Computed values

At the DFT-PBEsol level, the Co-Ni compound Co4Ni [I4/m] shows a volume of the unit cell (10 atoms) of 104.0 Å³.
According to DFT-PBEsol, the In-Rh-Cu compound InRhCu10 [Cm] has a volume of the unit cell of 294.2 Å³ and a number of atoms in the cell of 24.
According to MACE-MPA-0 (machine-learned potential), the cadmium manganese zirconium oxide CdMn2ZrO6 [R3] has a volume of the unit cell (hexagonal axes) of 362.4 Å³ and a number of atoms in the cell of 30.
According to BLYP, the lithium iron phosphide LiFeP [P4/nmm] has a volume of the unit cell of 83.91 Å³, a number of atoms in the cell of 6 and a volume per atom of 13.98 Å³.
According to r2SCAN+D3(BJ), In2Al2PBi3 [R3m] has a volume of the unit cell (hexagonal axes, Z = 3) of 754.6 Å³ and a volume per atom of 31.44 Å³.
At the PBEsol+U level, DyCuPb [F-43m] shows a volume of the unit cell (12 atoms) of 274.1 Å³.
At the r2SCAN+rVV10 level, Cs2La2AsS2 [R-3m] shows a volume of the unit cell (hexagonal axes, Z = 3) of 812.3 Å³.
According to MACE-MPA-0+D3(BJ) (machine-learned potential), lithium tellurite (Li2TeO3) [Cmm2] has a volume of the unit cell (Z = 2) of 162.6 Å³ and a volume per atom of 13.55 Å³.
According to DFT (LDA), Ga2PSb [P-4m2] has a volume of the unit cell (4 atoms) of 94.07 Å³.
According to PET-MAD-S 1.6 (machine-learned potential), the niobium aluminum carbide Nb3Al3C5 [P63/mmc] has a volume of the unit cell (22 atoms) of 249.0 Å³.
According to r2SCAN+U, the iron scandium iridium oxide FeScIrO6 [P312] has a volume of the unit cell (9 atoms) of 100.4 Å³ and a volume per atom of 11.16 Å³.
At the MACE-MPA-0 (machine-learned potential) level, low-temperature 2H-barium manganite shows a volume of the unit cell (30 atoms) of 438.3 Å³ and a volume per atom of 14.61 Å³.